DFT results

Crystal  Space group  Method  Volume of the unit cell [Å³]  Number of formula units Z
CdCuGe  Ima2, #46  PET-MAD-S 1.6 (machine-learned potential)  201.6  4